First-principles data

DFT (r2SCAN) gives HfO<sub>3</sub>Tl<sub>2</sub> [Pnma] a unit cell volume (24 atoms) of 428.2 Å³.
SevenNet-0 (machine-learned potential) predicts that CuCrO2 [R-3m] (remark: not the ground state) has a volume of the conventional unit cell (hexagonal axes, 12 atoms) of 138.0 Å³.
DFT (r2SCAN) predicts that Al<sub>2</sub>NpPd<sub>5</sub> [I4/mmm] has a conventional cell volume of 258.4 Å³ and a number of atoms in the cell of 16.
DFT (r2SCAN) gives B<sub>6</sub>O<sub>13</sub>Zn<sub>4</sub> [I-43m] a unit-cell volume of 416.3 Å³ and a number of formula units Z of 2.
DFT (r2SCAN) gives VW4Ge3 [I4/mcm] a conventional cell volume (Z = 4) of 472.2 Å³.
r2SCAN+rVV10 gives beta-zirconium nitride iodide a unit cell volume (hexagonal axes) of 380.9 Å³ and a number of atoms in the cell of 18.
r2SCAN+U+rVV10 gives Cl<sub>6</sub>SnV<sub>2</sub> [C2/m] a conventional cell volume (18 atoms) of 441.9 Å³.
DFT (PBEsol) gives AlRhNiZn [Imm2] a cell volume V (8 atoms) of 99.46 Å³.